DFT results

We ran r²SCAN+rVV10 on zirconyl oxalate (C2/c) and found that its net moment is 0.00 μB/atom.